When YPd₂ZnGa₂ [P3̄m1, No. 164] is calculated with PBEsol+DMFT, the γel is 5.652 mJ/(mol K²).